Computed values

DFT-r2SCAN run on ScZrFe4 [F-43m] finished: 450 nm reflectance = 54 %, 550 nm reflectance = 57 %, 633 nm reflectance = 62 %, 650 nm reflectance = 62 %
r2SCAN+rVV10 run on P-6m2 MoP(0001) on P63/mmc Ti3Al(0001) finished: ideal work of separation (W_sep) = 5.12 J/m², shortest interatomic distance across the interface = 2.49 Å, contact potential = -0.191 eV
HSEsol run on AgGaSn2 [#123] finished: average DOS within approximately ±0.2 eV of the Fermi level = 0.293 states/eV per atom
DFT-r2SCAN run on zircon GdVO4, neutral O monovacancy (v_O), in the oxygen-rich limit finished: defect formation enthalpy ΔH_f = 5.68 eV
DFT-r2SCAN run on Cu2AuZnAl [#11] finished: plasma frequency = 6.78 eV, root-mean-square Fermi velocity = 9.21 ×10⁵ m/s, ρλ = 10.4 ×10⁻¹⁶ Ω m², min. plasma freq. = 6.67 eV, maximum plasma frequency = 6.89 eV, resistivity scaling figure of merit ρλ for the best axis = 9.77 ×10⁻¹⁶ Ω m²
r2SCAN+U run on MgNiO2 [R-3m] finished: average electron effective mass = 3.20 m_0
DFT (LDA) run on Pb2MgSnTe4 [R3m], -1% biaxial strain in the (11-20) plane finished: volume per atom = 29.8 Å3/atom
DFT-r2SCAN run on Li2MnSnO4 [#119] finished: volume per atom = 10.3 Å3/atom
DFT-r2SCAN run on PbBiVO5 [#12] finished: NN V–O separation = 1.70 Å, NN Bi–O separation = 2.18 Å, NN Pb–O separation = 2.44 Å
EAM (force field) run on Ti8Co3Ag [#123] finished: volume per atom = 16.0 Å3/atom
DFT-r2SCAN run on PrNi2Sb2 [#139] finished: DOS(E_F) = 0.36 per eV per atom
DFT-r2SCAN run on YMg2Pd5 [I4/mmm] finished: DOS(E_F) = 0.28 per eV per atom
DFT-r2SCAN run on LiAgPdF6 [P-31c] finished: ab-plane effective electron mass = 9.1 m_0, effective electron mass in the c direction = 2.7 m_0
HSE06+SOC run on In4Se3 [#58], conduction electrons finished: maximum power factor per unit relaxation time (PF/τ) for Seebeck magnitudes ≥ 100 μV/K at 300 K = 2.0 ×10¹⁰ W/(m K² s), maximum power factor per unit relaxation time (PF/τ) for Seebeck magnitudes ≥ 100 μV/K at 600 K = 9.7 ×10¹⁰ W/(m K² s)
DFT-r2SCAN run on Ni2PdPtGe2 [#99] finished: bare Drude plasma energy = 3.47 eV, minimum unscreened plasma energy over polarizations = 3.13 eV, lowest plasmon energy = 17.77 eV, solar absorptivity of the opaque material = 44 %, luminous transmittance of a 10 nm thick film = 25 %, width of the energy range where the principal components of Re ε differ in sign = 0.00 eV
r2SCAN+U run on Sr3YCr2O8 [P1] finished: NN Cr–O separation = 1.86 Å, NN Y–O separation = 2.27 Å, NN Sr–O separation = 2.40 Å
DFT-HSE06 run on 4H-SiC [#186], C–C defect pair (C_i–C_i) finished: double donor level (+2/+1) above E_v = 0.32 eV, double donor level (+2/+1) below E_c = 2.82 eV, donor level (+1/0) above E_v = 0.74 eV, donor level (+1/0) below E_c = 2.40 eV
r2SCAN+SOC run on CdFe2I2Br6 [#147] finished: orbital contribution to the Fe magnetic moment with spins oriented along the a axis = 0.113 Bohr magnetons
DFT-r2SCAN run on VRuAs [P-62m] finished: maximum local magnetic moment = 1.95 Bohr magnetons, μ_0M = 0.00 T, modulus of the electron spin polarization P(E_F) = 0.00 %, energy advantage of parallel spin alignment over the best alternative arrangement = -53 meV per magnetic atom
DFT-r2SCAN run on (1 0 0)-oriented MgIrP surface [#14], outermost layer MgP, subsurface Ir finished: WF = 3.84 eV
r2SCAN+rVV10 with HSE06 band edges run on Ge8Se7S [P-1], Se vacancy, site 2i at 0.39 0.41 0.65 (remark: further charges may be stable) finished: FWHM at 300 K of the luminescence from electron capture by a centre of charge +2 = 0.36 eV
r2SCAN+U run on Li2VO2F2 [#8] finished: NN V–O separation = 1.65 Å, NN Li–F separation = 1.84 Å
DFT-r2SCAN run on LaGaSe2 [#31] finished: strong-absorption onset (α = 10 μm⁻¹) = 2.196 eV, reflectance at 589 nm = 39.40 %, refractive index at 589 nm = 4.359, imaginary refractive index (589 nm) = 0.237, refractive index at 193 nm = 1.481, imaginary refractive index (193 nm) = 2.401
r2SCAN+U run on NiCoFeF6 [#102] finished: Co quadrupolar coupling constant C_Q (absolute value) = 98.6 MHz, frequency of the uppermost Co NQR line = 21.1 MHz, Fe-site V_zz = 18.5 ×10²¹ V/m², η of the EFG at Fe = 0.24
DFT-r2SCAN run on LaPdSn2 [Cmcm] finished: resistivity × MFP, worst axis = 32.7 ×10⁻¹⁶ Ω m²
DFT (LDA) run on Au2MgZn [#123] finished: frequency of the lowest Γ-point optical mode (negative values denote imaginary frequencies) = 69.01 cm^-1
DFT-PBEsol run on MoPd4 [I4/m], +3% biaxial strain in the (001) plane finished: frequency of the lowest Γ-point optical mode (negative values denote imaginary frequencies) = 139.0 cm^-1
DFT-r2SCAN run on RbGe3NbO9 [#188] finished: formation energy per atom = -2.15 eV atom⁻¹
DFT (LDA) run on Hg4MnSe4Te [I-4] finished: net magnetization = 0.49 μB/atom
DFT-r2SCAN run on Ca4Sc2Ga4O13 [#121] finished: calculated bandgap = 3.85 eV
r2SCAN+rVV10 run on Ge2Se3 [#166] finished: bulk modulus K = 40 GPa
r2SCAN with HSE06 band edges run on Mg2B24C [#118], C monovacancy (VC) (remark: further charges may be stable) finished: transition level (+2/0) above E_v = 0.94 eV, transition level (+2/0) below E_c = 2.45 eV, acceptor level (0/−1) above E_v = 1.06 eV, acceptor level (0/−1) below E_c = 2.33 eV